Calculated properties

* chalcopyrite MgSnP<sub>2</sub>: derived from AMSET without the carriers' screening of phonons (r2SCAN's bands fitted to HSE06's, with spin-orbit coupling), and from the phonons' Boltzmann equation (r2SCAN+rVV10) dimensionless figure of merit at 900 K, optimized over hole concentration, with the phonon thermal conductivity scaled from 300 K 0.413